{"formula": "Li2Si2O5", "sg": "Ccc2", "xc": "r2SCAN", "nonlinear optical Miller delta δ_M [pm/V]": 0.042}